Calculated properties

When Hf3Ge2 (No. 127) is calculated with r2SCAN, harmonic, the r2SCAN vibrational entropy at 298 K is 177.0 J/(mol K), the highest Γ-point phonon frequency without LO-TO splitting (r2SCAN) is 240 1/cm, the frequency of the leading phonon instability in r²SCAN (negative, 0 if no mode is unstable) is 0 1/cm, the lowest Γ-point optical phonon frequency (r2SCAN, negative if imaginary) is 96 1/cm, the ⟨ω_ph⟩ (r2SCAN) is 150 1/cm and the zero-point energy E_ZP from r2SCAN phonons is 28.0 meV atom⁻¹. We ran PBEsol+DMFT on A15 Mo3Si and found that its γ is 4.964 mJ/(mol K²). When Ti3VFe4 (P4/mmm) is calculated with PBEsol+DMFT, the γ is 23.008 mJ/(mol K²). When MgPtGa5 (No. 123) is calculated with DFT-r2SCAN, the energy above hull (E_hull) is 107 meV atom⁻¹, the cohesive energy is 3.34 eV atom⁻¹, the D(E_F) is 0.32 per eV per atom, the bare electronic specific heat coefficient γ is 5.18 mJ/(mol K²), the density ρ is 7.66 g/cm^3 and the formation energy with SOC is -0.252 eV atom⁻¹.